r²SCAN predicts that dimanganese arsenide (Mn₂As) (space group P4/nmm) has a formation energy of -0.36 eV atom⁻¹.